[r2SCAN+rVV10] monoclinic CsKS2SeSi (space group C2/m, No. 12), at 300 K: 50% thermal conductivity accumulation frequency at 100 nm grain size = 32 cm^-1, 90% thermal conductivity accumulation frequency at 100 nm grain size = 84 cm^-1